{"formula": "ordered SnS0.4Se0.4Te0.2", "sg": "R3m", "xc": "r2SCAN", "volume of the conventional unit cell (hexagonal axes) [Å³]": 830.8, "number of atoms in the cell": 30, "volume per atom [Å³]": 27.69}
{"formula": "Be2Zn3Se4Te", "sg": "R3m", "xc": "PBEsol", "volume of the conventional unit cell (hexagonal axes, 30 atoms) [Å³]": 636.1}
{"formula": "Sr3YSn6", "sg": "R-3c", "xc": "r2SCAN", "volume of the conventional unit cell (hexagonal axes) [Å³]": 1894, "number of formula units Z": 6, "volume per atom [Å³]": 31.57}
{"formula": "Li2BeF4", "sg": "Pnma", "xc": "r2SCAN0", "volume of the conventional unit cell [Å³]": 247.5, "number of atoms in the cell": 28}
{"formula": "Mg3Cd3Se2Te4", "sg": "Cm", "xc": "HSE06", "volume of the conventional unit cell [Å³]": 766.0, "number of formula units Z": 2, "volume per atom [Å³]": 31.92}
{"formula": "β-tin-type InSb", "xc": "PET-MAD-S 1.6 (machine-learned potential)", "volume of the conventional unit cell [Å³]": 110.2, "number of atoms in the cell": 4}
{"formula": "cubic perovskite CsMgCl3", "xc": "PET-MAD-S 1.6 (machine-learned potential)", "volume of the conventional unit cell [Å³]": 130.4, "number of formula units Z": 1, "volume per atom [Å³]": 26.07}
{"formula": "V4Mo2N3", "sg": "C2", "xc": "PBEsol", "volume of the conventional unit cell (Z = 2) [Å³]": 194.4}
{"formula": "KNaC2", "sg": "Pnma", "xc": "r2SCAN", "volume of the conventional unit cell [Å³]": 304.3, "number of atoms in the cell": 16}
{"formula": "Ti3Fe2Pd", "sg": "P4/mmm", "xc": "PBEsol", "volume of the conventional unit cell [Å³]": 80.13, "number of atoms in the cell": 6}
{"formula": "Cm3ReN6", "sg": "Cmc21", "xc": "r2SCAN", "volume of the conventional unit cell (40 atoms) [Å³]": 599.2}
{"formula": "VCl2", "sg": "C2/m", "xc": "r2SCAN+rVV10", "volume of the conventional unit cell [Å³]": 126.6, "number of atoms in the cell": 6}
{"formula": "AlB3N4", "sg": "P-4m2", "xc": "PBEsol", "volume of the conventional unit cell (8 atoms) [Å³]": 55.25}
{"formula": "AgSn2As3", "sg": "Cc", "xc": "PBEsol", "volume of the conventional unit cell [Å³]": 655.7, "number of atoms in the cell": 24}
{"formula": "CaLa2HfO6", "sg": "P21/c", "xc": "MACE-MPA-0 (machine-learned potential)", "volume of the conventional unit cell (Z = 2) [Å³]": 293.6}
{"formula": "AgHg2", "sg": "P63/mmc", "xc": "r2SCAN+rVV10", "volume of the conventional unit cell (Z = 2) [Å³]": 125.0}
{"formula": "BC8 Sn", "xc": "PBEsol", "volume of the conventional unit cell [Å³]": 502.4, "number of atoms in the cell": 16, "volume per atom [Å³]": 31.40}
{"formula": "Ca2FeO4", "sg": "I41/acd", "xc": "r2SCAN+U", "volume of the conventional unit cell (Z = 8) [Å³]": 665.3}
{"formula": "TiIr", "sg": "P4/mmm", "xc": "PBEsol", "volume of the conventional unit cell (Z = 1) [Å³]": 29.20}
{"formula": "Te3MoO12", "sg": "Pmmm", "xc": "PBEsol", "volume of the conventional unit cell (16 atoms) [Å³]": 218.8}
{"formula": "NaInO2", "sg": "R-3m", "xc": "PET-OMAD-S (machine-learned potential)", "volume of the conventional unit cell (hexagonal axes) [Å³]": 149.7, "number of formula units Z": 3}
{"formula": "YOs2P2", "sg": "I4/mmm", "xc": "r2SCAN+rVV10", "volume of the conventional unit cell [Å³]": 156.8, "number of formula units Z": 2}
{"formula": "ordered Mg0.5Cd0.5S0.5Se0.5", "sg": "R3m", "xc": "PBEsol", "volume of the conventional unit cell (hexagonal axes, 12 atoms) [Å³]": 303.1}
{"formula": "ordered Sn0.5Ge0.5S", "sg": "Cmc21", "xc": "PET-OMAD-S (machine-learned potential)", "volume of the conventional unit cell [Å³]": 350.0, "number of atoms in the cell": 16, "volume per atom [Å³]": 21.87}